DFT results

With r²SCAN, we obtain for monoclinic RaZr(PO₄)₂ (C2/m, no. 12) an electron effective mass along [010] of 0.91 m₀, an electron effective mass at 10° from the normal to the ab plane of 3.6 m₀ and a me* (10° from [100]) of 6.3 m₀. With r²SCAN, we obtain for CrAmOS2 (C2/m) an electron effective mass along [010] of 4.7 m₀, a conduction-band effective mass at 7° from [101] of 8.2 m₀ and a conduction-band effective mass at 27° from [101̄] of 24 m₀.